At the r2SCAN+rVV10 level, Cs2BaCaSb2 [No. 129] shows a unit cell volume of 559.0 Å³ and a number of formula units Z of 2.
At the DFT-r2SCAN level, ZnCd2STe2 [No. 156] shows a unit cell volume of 178.6 Å³, a number of atoms in the cell of 6 and a volume per atom of 29.76 Å³.
At the DFT-PBE level, Ca2HfSnO6 [No. 11] shows a unit cell volume of 258.0 Å³ and a number of formula units Z of 2.
According to PET-OMat-S (machine-learned potential), TiV5 [No. 12] has a unit cell volume of 168.1 Å³ and a number of atoms in the cell of 12.
According to SG4, CdAl8 [No. 139] has a unit cell volume of 303.1 Å³, a number of atoms in the cell of 18 and a volume per atom of 16.84 Å³.
According to DFT-PBEsol, Al3Sb2As [No. 8] has a unit cell volume of 647.4 Å³ and a number of atoms in the cell of 24.
At the DFT-r2SCAN level, Th4N2Sb2SO [No. 21] shows a unit cell volume of 458.6 Å³, a number of formula units Z of 2 and a volume per atom of 22.93 Å³.
According to DFT-r2SCAN, B1 cadmium oxide has a unit cell volume of 104.2 Å³ and a number of formula units Z of 4.
According to DFT-PBEsol, La2Cu4AsP2 [No. 20] has a unit cell volume of 635.3 Å³ and a number of formula units Z of 4.
According to DFT-r2SCAN, Ag2MgSiTe4 [No. 121] has a unit cell volume of 501.0 Å³ and a number of formula units Z of 2.
At the DFT (LDA) level, tungsten triselenide [No. 129] shows a unit cell volume of 252.3 Å³, a number of formula units Z of 2 and a volume per atom of 31.54 Å³.
According to DFT (LDA), KNaCa2Cl2Br4 [No. 38] has a unit cell volume (20 atoms) of 539.8 Å³ and a volume per atom of 26.99 Å³.